Simulation summary

HSE06 + spin-orbit coupling run on B2 TiFe, conduction electrons finished: Seebeck coefficient S at T = 300 K and doping concentration 1e+18 cm⁻³ = 2 uV/K, Seebeck coefficient S at T = 300 K and doping concentration 1e+19 cm⁻³ = 2 uV/K, Seebeck coefficient S at T = 300 K and doping concentration 1e+20 cm⁻³ = 2 uV/K, Seebeck coefficient S at T = 300 K and doping concentration 1e+21 cm⁻³ = 2 uV/K
r2SCAN + spin-orbit coupling run on BaPtF (R-3m), electrons (remark: The undoped crystal's own electrons and holes change the coefficient by 10 μV/K or more up to 10¹⁸ per cm³ at 600 K and up to 10¹⁹ at 900 K, and the second set's often at heavier doping and lower temperature too. Those values hang on the gap, and on giving electrons and holes the same relaxation time. r2SCAN usually makes a gap too narrow. HSE06 gives these bands a gap of 0.75 eV) finished: Seebeck coefficient S at T = 300 K and doping concentration 1e+18 cm⁻³ = -362 uV/K, Seebeck coefficient S at T = 300 K and doping concentration 1e+19 cm⁻³ = -176 uV/K, Seebeck coefficient S at T = 300 K and doping concentration 1e+20 cm⁻³ = -52 uV/K
HSE06 + spin-orbit coupling run on monoclinic Ga3AsSe3 (Cm, monoclinic), conduction electrons finished: Seebeck coefficient S at T = 300 K and doping concentration 1e+18 cm⁻³ = -244 uV/K, Seebeck coefficient S at T = 300 K and doping concentration 1e+19 cm⁻³ = -91 uV/K, Seebeck coefficient S at T = 300 K and doping concentration 1e+20 cm⁻³ = -48 uV/K
r2SCAN + spin-orbit coupling run on C20H26O16Zn2 (P-1), electrons finished: Seebeck coefficient S at T = 300 K and doping concentration 1e+18 cm⁻³ = -656 uV/K, Seebeck coefficient S at T = 300 K and doping concentration 1e+19 cm⁻³ = -458 uV/K, Seebeck coefficient S at T = 300 K and doping concentration 1e+20 cm⁻³ = -262 uV/K, Seebeck coefficient S at T = 300 K and doping concentration 1e+21 cm⁻³ = -69 uV/K
HSE06 + spin-orbit coupling run on trigonal Y2ScN3 (P-3m1, trigonal), conduction electrons finished: Seebeck coefficient S at T = 300 K and doping concentration 1e+18 cm⁻³ = -446 uV/K, Seebeck coefficient S at T = 300 K and doping concentration 1e+19 cm⁻³ = -252 uV/K, Seebeck coefficient S at T = 300 K and doping concentration 1e+20 cm⁻³ = -92 uV/K, Seebeck coefficient S at T = 300 K and doping concentration 1e+21 cm⁻³ = -23 uV/K
r2SCAN + spin-orbit coupling run on tetragonal RbCuC2 (P4_2/mmc, tetragonal), conduction electrons finished: Seebeck coefficient S at T = 300 K and doping concentration 1e+18 cm⁻³ = -392 uV/K, Seebeck coefficient S at T = 300 K and doping concentration 1e+19 cm⁻³ = -205 uV/K, Seebeck coefficient S at T = 300 K and doping concentration 1e+20 cm⁻³ = -110 uV/K, Seebeck coefficient S at T = 300 K and doping concentration 1e+21 cm⁻³ = -43 uV/K
HSE06 + spin-orbit coupling run on orthorhombic C6H8BKN4 (Cmc2_1, orthorhombic), hole transport (remark: The holes are so heavy that they may hop rather than move in bands, which the calculation assumes) finished: Seebeck coefficient S at T = 300 K and doping concentration 1e+18 cm⁻³ = 772 uV/K, Seebeck coefficient S at T = 300 K and doping concentration 1e+19 cm⁻³ = 574 uV/K, Seebeck coefficient S at T = 300 K and doping concentration 1e+20 cm⁻³ = 377 uV/K, Seebeck coefficient S at T = 300 K and doping concentration 1e+21 cm⁻³ = 186 uV/K
HSE06 + spin-orbit coupling run on monoclinic KScH2As2O8 (C2/c, monoclinic), hole transport (remark: The holes are so heavy that they may hop rather than move in bands, which the calculation assumes) finished: Seebeck coefficient S at T = 300 K and doping concentration 1e+18 cm⁻³ = 771 uV/K, Seebeck coefficient S at T = 300 K and doping concentration 1e+19 cm⁻³ = 572 uV/K, Seebeck coefficient S at T = 300 K and doping concentration 1e+20 cm⁻³ = 374 uV/K, Seebeck coefficient S at T = 300 K and doping concentration 1e+21 cm⁻³ = 181 uV/K
HSE06 + spin-orbit coupling run on tetragonal AlF3 (P4/mbm, tetragonal), conduction electrons finished: Seebeck coefficient S at T = 300 K and doping concentration 1e+18 cm⁻³ = -422 uV/K, Seebeck coefficient S at T = 300 K and doping concentration 1e+19 cm⁻³ = -228 uV/K, Seebeck coefficient S at T = 300 K and doping concentration 1e+20 cm⁻³ = -71 uV/K
r2SCAN + spin-orbit coupling run on orthorhombic ordered In0.5Ga0.5N (Pmc2_1, orthorhombic), hole transport (remark: The undoped crystal's own electrons and holes change the coefficient by 10 μV/K or more up to 10¹⁸ per cm³ at 900 K, and the second set's often at heavier doping and lower temperature too. Those values hang on the gap, and on giving electrons and holes the same relaxation time. r2SCAN usually makes a gap too narrow. HSE06 gives these bands a gap of 1.60 eV) finished: Seebeck coefficient S at T = 300 K and doping concentration 1e+18 cm⁻³ = 502 uV/K, Seebeck coefficient S at T = 300 K and doping concentration 1e+19 cm⁻³ = 308 uV/K, Seebeck coefficient S at T = 300 K and doping concentration 1e+20 cm⁻³ = 142 uV/K, Seebeck coefficient S at T = 300 K and doping concentration 1e+21 cm⁻³ = 75 uV/K
r2SCAN + spin-orbit coupling run on monoclinic Ag2CdGeTeSe3 (Cm, monoclinic), conduction electrons (remark: The undoped crystal's own electrons and holes change the coefficient by 10 μV/K or more up to 10¹⁸ per cm³ at 600 K and up to 10¹⁹ at 900 K, and the second set's often at heavier doping and lower temperature too. Those values hang on the gap, and on giving electrons and holes the same relaxation time. r2SCAN usually makes a gap too narrow. HSE06 gives these bands a gap of 0.65 eV) finished: Seebeck coefficient S at T = 300 K and doping concentration 1e+18 cm⁻³ = -159 uV/K, Seebeck coefficient S at T = 300 K and doping concentration 1e+19 cm⁻³ = -56 uV/K
r2SCAN + spin-orbit coupling run on monoclinic BaAs2 (Pc, monoclinic), conduction electrons (remark: The undoped crystal's own electrons and holes change the coefficient by 10 μV/K or more up to 10¹⁸ per cm³ at 600 K and up to 10¹⁹ at 900 K, and the second set's often at heavier doping and lower temperature too. Those values hang on the gap, and on giving electrons and holes the same relaxation time. r2SCAN usually makes a gap too narrow. HSE06 gives these bands a gap of 0.82 eV) finished: Seebeck coefficient S at T = 300 K and doping concentration 1e+18 cm⁻³ = -457 uV/K, Seebeck coefficient S at T = 300 K and doping concentration 1e+19 cm⁻³ = -263 uV/K, Seebeck coefficient S at T = 300 K and doping concentration 1e+20 cm⁻³ = -97 uV/K, Seebeck coefficient S at T = 300 K and doping concentration 1e+21 cm⁻³ = -53 uV/K
r2SCAN + spin-orbit coupling run on CaYCuS3 (Cmcm), electrons finished: Seebeck coefficient S at T = 300 K and doping concentration 1e+18 cm⁻³ = -481 uV/K, Seebeck coefficient S at T = 300 K and doping concentration 1e+19 cm⁻³ = -285 uV/K, Seebeck coefficient S at T = 300 K and doping concentration 1e+20 cm⁻³ = -112 uV/K, Seebeck coefficient S at T = 300 K and doping concentration 1e+21 cm⁻³ = -27 uV/K
HSE06 + spin-orbit coupling run on monoclinic Ca2Sb2S5 (P2_1/c, monoclinic), hole transport finished: Seebeck coefficient S at T = 300 K and doping concentration 1e+18 cm⁻³ = 490 uV/K, Seebeck coefficient S at T = 300 K and doping concentration 1e+19 cm⁻³ = 292 uV/K, Seebeck coefficient S at T = 300 K and doping concentration 1e+20 cm⁻³ = 104 uV/K, Seebeck coefficient S at T = 300 K and doping concentration 1e+21 cm⁻³ = 37 uV/K
HSE06 + spin-orbit coupling run on tetragonal ZrCuSiAs (P4/nmm, tetragonal), conduction electrons finished: Seebeck coefficient S at T = 300 K and doping concentration 1e+21 cm⁻³ = -2 uV/K
r2SCAN + spin-orbit coupling run on cubic Cs2PoBr6 (Fm-3m, cubic), conduction electrons finished: Seebeck coefficient S at T = 300 K and doping concentration 1e+18 cm⁻³ = -565 uV/K, Seebeck coefficient S at T = 300 K and doping concentration 1e+19 cm⁻³ = -372 uV/K, Seebeck coefficient S at T = 300 K and doping concentration 1e+20 cm⁻³ = -209 uV/K, Seebeck coefficient S at T = 300 K and doping concentration 1e+21 cm⁻³ = -73 uV/K
r2SCAN + spin-orbit coupling run on orthorhombic BaTiOF4 (Pbcm, orthorhombic), conduction electrons (remark: The electrons are so heavy that they may hop rather than move in bands, which the calculation assumes) finished: Seebeck coefficient S at T = 300 K and doping concentration 1e+18 cm⁻³ = -756 uV/K, Seebeck coefficient S at T = 300 K and doping concentration 1e+19 cm⁻³ = -557 uV/K, Seebeck coefficient S at T = 300 K and doping concentration 1e+20 cm⁻³ = -358 uV/K, Seebeck coefficient S at T = 300 K and doping concentration 1e+21 cm⁻³ = -152 uV/K
r2SCAN + spin-orbit coupling run on tetragonal AgInGeSe4 (I-4, tetragonal), conduction electrons finished: Seebeck coefficient S at T = 300 K and doping concentration 1e+18 cm⁻³ = -256 uV/K, Seebeck coefficient S at T = 300 K and doping concentration 1e+19 cm⁻³ = -96 uV/K, Seebeck coefficient S at T = 300 K and doping concentration 1e+20 cm⁻³ = -27 uV/K
HSE06 + spin-orbit coupling run on Ca(OH)2-II, conduction electrons finished: Seebeck coefficient S at T = 300 K and doping concentration 1e+18 cm⁻³ = -399 uV/K, Seebeck coefficient S at T = 300 K and doping concentration 1e+19 cm⁻³ = -209 uV/K, Seebeck coefficient S at T = 300 K and doping concentration 1e+20 cm⁻³ = -66 uV/K
HSE06 + spin-orbit coupling run on orthorhombic SrCaGa4O8 (Imm2, orthorhombic), hole transport finished: Seebeck coefficient S at T = 300 K and doping concentration 1e+18 cm⁻³ = 693 uV/K, Seebeck coefficient S at T = 300 K and doping concentration 1e+19 cm⁻³ = 495 uV/K, Seebeck coefficient S at T = 300 K and doping concentration 1e+20 cm⁻³ = 299 uV/K, Seebeck coefficient S at T = 300 K and doping concentration 1e+21 cm⁻³ = 121 uV/K
r2SCAN + spin-orbit coupling run on antifluorite Mg2Sn (Fm-3m), holes (remark: The undoped crystal's own electrons and holes change the coefficient by 10 μV/K or more up to 10¹⁹ per cm³ at 300 K, up to 10²⁰ at 600 K and up to 10²⁰ at 900 K, and the second set's often at heavier doping and lower temperature too. Those values, of which some even have their sign reversed, hang on the gap, and on giving electrons and holes the same relaxation time. r2SCAN usually makes a gap too narrow. HSE06 gives these bands a gap of 0.03 eV) finished: Seebeck coefficient S at T = 300 K and doping concentration 1e+18 cm⁻³ = -20 uV/K, Seebeck coefficient S at T = 300 K and doping concentration 1e+19 cm⁻³ = 129 uV/K, Seebeck coefficient S at T = 300 K and doping concentration 1e+20 cm⁻³ = 89 uV/K, Seebeck coefficient S at T = 300 K and doping concentration 1e+21 cm⁻³ = 31 uV/K
HSE06 + spin-orbit coupling run on antifluorite Rb2O (Fm-3m, cubic), hole transport finished: Seebeck coefficient S at T = 300 K and doping concentration 1e+18 cm⁻³ = 828 uV/K, Seebeck coefficient S at T = 300 K and doping concentration 1e+19 cm⁻³ = 630 uV/K, Seebeck coefficient S at T = 300 K and doping concentration 1e+20 cm⁻³ = 432 uV/K, Seebeck coefficient S at T = 300 K and doping concentration 1e+21 cm⁻³ = 239 uV/K
r2SCAN + spin-orbit coupling run on langasite-type La3Ga5ZrO14, conduction electrons finished: Seebeck coefficient S at T = 300 K and doping concentration 1e+18 cm⁻³ = -396 uV/K, Seebeck coefficient S at T = 300 K and doping concentration 1e+19 cm⁻³ = -206 uV/K, Seebeck coefficient S at T = 300 K and doping concentration 1e+20 cm⁻³ = -66 uV/K
r2SCAN + spin-orbit coupling run on monoclinic AuGeAs (C2, monoclinic), conduction electrons (remark: The undoped crystal's own electrons and holes change the coefficient by 10 μV/K or more up to 10¹⁹ per cm³ at 600 K and up to 10²⁰ at 900 K, and the second set's often at heavier doping and lower temperature too. Those values hang on the gap, and on giving electrons and holes the same relaxation time. r2SCAN usually makes a gap too narrow. HSE06 gives these bands a gap of 0.46 eV) finished: Seebeck coefficient S at T = 300 K and doping concentration 1e+18 cm⁻³ = -368 uV/K, Seebeck coefficient S at T = 300 K and doping concentration 1e+19 cm⁻³ = -199 uV/K, Seebeck coefficient S at T = 300 K and doping concentration 1e+20 cm⁻³ = -102 uV/K, Seebeck coefficient S at T = 300 K and doping concentration 1e+21 cm⁻³ = -48 uV/K